AsS (P-3m1) by rev-vdW-DF2 → calculated band gap 0.00 eV [observed: AsS (realgar, P21/c): optical gap = 2.4 eV (photoconductivity)]